Computed values

r²SCAN+rVV10 run on CsSiN2H (Cm, monoclinic) finished: conventional cell volume (Z = 4) = 320.4 Å³, volume per atom = 16.02 Å³
LDA run on Li4CaSb2 (R-3m, rhombohedral) finished: volume of the unit cell (hexagonal axes, Z = 3) = 427.7 Å³, volume per atom = 20.37 Å³
PBEsol run on Pb3Hg2Se2Te3 (R3m, rhombohedral) finished: volume of the unit cell (hexagonal axes) = 862.6 Å³, number of formula units Z = 3
PBE0 run on cubic strontium germanate finished: conventional cell volume = 54.70 Å³, number of atoms in the cell = 5
r²SCAN run on KTlCl4 (I41/a) finished: cell volume = 728.8 Å³, number of atoms in the cell = 24, volume per atom = 30.37 Å³
PBE run on NiCd2ZnSe4 (Pm) finished: cell volume V = 204.9 Å³, number of atoms in the cell = 8
r²SCAN run on SrSc4Pt5 (P4/mmm, tetragonal) finished: conventional cell volume = 189.4 Å³, number of formula units Z = 1
r²SCAN+U run on TlFeO3 (Pnma) finished: unit cell volume = 228.8 Å³, number of atoms in the cell = 20, volume per atom = 11.44 Å³
r²SCAN run on V5RhPd4 (P4/mmm, tetragonal) finished: unit cell volume = 140.9 Å³, number of formula units Z = 1
PET-MAD-S 1.6 (machine-learned potential) run on Na3TeH (Pm-3m, cubic) finished: volume of the unit cell (Z = 1) = 104.0 Å³
OFR2 run on niobium monoxide (Pm-3m, cubic) finished: volume of the conventional unit cell (Z = 3) = 74.06 Å³, volume per atom = 12.34 Å³
r²SCAN run on Pr2MgNi2 (P4/mbm, tetragonal) finished: conventional cell volume = 220.9 Å³, number of formula units Z = 2, volume per atom = 22.09 Å³